{"compound": "ZnBaO2", "space_group": "P3_121, no. 152", "method": "PBE", "bulk modulus [GPa]": 83}
{"compound": "Li5ReO6", "space_group": "C2/m", "method": "r2SCAN", "electron effective mass m* [m₀]": 1.95}
{"compound": "InGaSSe", "space_group": "P-6m2", "system": "at 2 GPa", "method": "r2SCAN0", "computed direct band gap [eV]": 2.521}
{"compound": "BaLi6", "space_group": "P4/mmm, no. 123", "method": "r2SCAN", "heat of formation [eV atom⁻¹]": 0.05}
{"compound": "zinc-blende CdTe", "space_group": "F-43m", "system": "-2% biaxial strain in the (001) plane", "method": "PBEsol", "lowest optical phonon frequency at Γ (imaginary shown as negative) [cm^-1]": 143.5}
{"compound": "TaNb2", "space_group": "I4/mmm", "method": "PBEsol", "remark": "without LO-TO splitting", "highest-frequency Γ mode without LO–TO splitting [cm^-1]": 197}
{"compound": "PbK2S2", "space_group": "P-3m1, no. 164", "method": "r2SCAN+rVV10", "mass per unit volume [g/cm3]": 3.97, "cohesive energy [eV atom⁻¹]": 3.16}
{"compound": "PbCo2H3P3O9", "space_group": "R3m, no. 160", "method": "r2SCAN+U", "maximum local magnetic moment [μ_B]": 2.64, "saturation magnetisation μ_0M_s [T]": 0.00, "energy by which FM order is favored over the best competing order [meV per magnetic atom]": -3}